Simulation summary

HSEsol gives Ti2GaGe3 [Amm2] a cell volume of 183.5 Å³ and a number of formula units Z of 2. DFT-r2SCAN gives orthorhombic CaCu2GaGe [Imm2, orthorhombic] a cell volume (Z = 2) of 173.5 Å³. GFN1-xTB (tight binding) predicts that tetragonal TaNb7 [I4/mmm, tetragonal] has a cell volume of 300.5 Å³ and a number of formula units Z of 2. PET-OMAD-S (machine-learned potential) predicts that trigonal Ga5AlAs4Sb2 [P3m1, trigonal] has a cell volume of 295.3 Å³ and a number of formula units Z of 1. MACE-MPA-0 (machine-learned potential) predicts that cubic CoNiSi [F-43m, cubic] has a cell volume (12 atoms) of 156.8 Å³ and a volume per atom of 13.07 Å³. DFT-r2SCAN predicts that TiZr4 [R-3m] has a cell volume (hexagonal axes) of 327.1 Å³, a number of atoms in the cell of 15 and a volume per atom of 21.80 Å³. DFT-PBEsol gives rock-salt TiN [Fm-3m] a cell volume (Z = 4) of 74.32 Å³. PET-MAD-S 1.6 (machine-learned potential) gives C54-TiSi2 a cell volume of 332.5 Å³ and a number of formula units Z of 8.